Computed values

With r²SCAN, we obtain for K7(P6O18)(NO3)·H2O in P1, #1 a field gradient Vzz (N) of 0.30 ×10²¹ V/m², a field gradient's asymmetry (N) of 0.91, a quadrupole coupling size (N) of 0.151 MHz and a highest NQR line (N) of 0.147 MHz.
With r²SCAN, we obtain for Zr2FeGe in P21/m a field gradient Vzz (Fe) of 5.16 ×10²¹ V/m², a field gradient's asymmetry (Fe) of 0.09, a field gradient Vzz (Ge) of 5.91 ×10²¹ V/m², a field gradient's asymmetry (Ge) of 0.28, a quadrupole coupling size (Ge) of 28.0 MHz and a highest NQR line (Ge) of 4.64 MHz.